DFT results

formula & symmetry & theory & result \\
\hline
PbZnSe2 & P4/mmm & MS-B86bl & cell volume 99.05 Å³; number of formula units Z 1 \\
μ-Fe₆Ta₇ & - & PET-OMat-S (machine-learned potential) & cell volume (hexagonal axes, Z = 3) 568.8 Å³ \\